When Li₂PtBr₆ [P3̄1m] is calculated with HSE06+D3, the unit-cell volume (Z = 1) is 218.6 Å³ and the volume per atom is 24.29 Å³.
When Ga2Zr6SO [Fm-3m] is calculated with r2SCAN, the unit-cell volume is 772.7 Å³, the number of formula units Z is 4 and the volume per atom is 19.32 Å³.
When IrAg₇ [Fm3̄m] is calculated with PET-OMat-S (machine-learned potential), the unit-cell volume (32 atoms) is 549.4 Å³.
We ran r2SCAN on MnFeOsIr2 [I4mm] and found that its unit-cell volume is 135.3 Å³ and its number of atoms in the cell is 10.
We ran r2SCAN on LaIrZn [P6̄m2] and found that its unit-cell volume (3 atoms) is 65.89 Å³ and its volume per atom is 21.96 Å³.
When W₂SSe₃ [P3m1] is calculated with optB88-vdW, the unit-cell volume is 122.7 Å³ and the number of formula units Z is 1.
We ran MACE-MPA-0+D3(BJ) (machine-learned potential) on AuBiO₂ [P2₁/m] and found that its unit-cell volume (Z = 2) is 139.5 Å³.
We ran r2SCAN on Zn₂SnSiP₄ [I4̄] and found that its unit-cell volume is 331.2 Å³, its number of formula units Z is 2 and its volume per atom is 20.70 Å³.